First-principles data

At the r2SCAN+rVV10 level, B33 HfPt [Cmcm] shows a volume of the unit cell (Z = 4) of 147.6 Å³.
According to r²SCAN, hexagonal AlCoS$_{7}$Y$_{3}$ [P6$_{3}$] has a unit cell volume (24 atoms) of 490.6 Å³.
According to PET-MAD-S 1.6+D3(BJ) (machine-learned potential), monoclinic F$_{3}$In$_{2}$N$_{3}$Sc$_{2}$ [C2] has a volume of the conventional unit cell (20 atoms) of 269.4 Å³.
According to r2SCAN+rVV10, trigonal AlNSn [P3m1] has a unit cell volume (Z = 4) of 189.0 Å³.
At the GGA-PBEsol level, PdFe [R-3m] shows a unit cell volume (hexagonal axes, 6 atoms) of 80.02 Å³.
According to SevenNet-0 (machine-learned potential), ZrOs [Pm-3m] has a unit cell volume of 35.72 Å³ and a number of formula units Z of 1.
According to SevenNet-0 (machine-learned potential), rhombohedral AgS$_{2}$Sc [R3m] has a unit cell volume (hexagonal axes, 12 atoms) of 253.7 Å³ and a volume per atom of 21.15 Å³.
At the r²SCAN level, YCuTe2 [P3m1] shows a volume of the unit cell (4 atoms) of 112.8 Å³.
At the r2SCAN+rVV10 level, monoclinic ordered InI$_{0.75}$Cl$_{0.25}$ [Pm] shows a unit cell volume (8 atoms) of 274.5 Å³.
At the DFT-LDA level, rhombohedral CdTe$_{2}$Zn [R3m] shows a unit-cell volume (hexagonal axes) of 368.2 Å³ and a number of formula units Z of 3.
At the r²SCAN level, TaS2I2 [C2/m] shows a unit cell volume of 616.0 Å³ and a number of formula units Z of 4.
At the HSE level, orthorhombic O$_{3}$PtSr [Imma] shows a unit cell volume (20 atoms) of 246.1 Å³ and a volume per atom of 12.30 Å³.
According to DFT-LDA, monoclinic LaO$_{8}$Ta$_{2}$Y [C2] has a unit cell volume of 297.7 Å³ and a number of atoms in the cell of 24.
At the rVV10 level, trigonal S$_{2}$SeSn$_{2}$Te [P3m1] shows a unit cell volume of 326.1 Å³ and a number of atoms in the cell of 12.
According to r²SCAN, Ag2TeO5 [Cc] has a unit-cell volume of 434.6 Å³, a number of atoms in the cell of 32 and a volume per atom of 13.58 Å³.
At the GGA-PBEsol level, cubic ordered InSb$_{0.25}$As$_{0.75}$ [P$\bar{4}$3m] shows a volume of the unit cell (8 atoms) of 236.6 Å³.